orthorhombic CrSiB (Cmcm), without spin polarization; r2SCAN; bulk modulus 257 GPa
rhombohedral NaLiNb2O6 (R3); GLLB-SC; hole effective mass (harmonic mean over directions) 3.676 m₀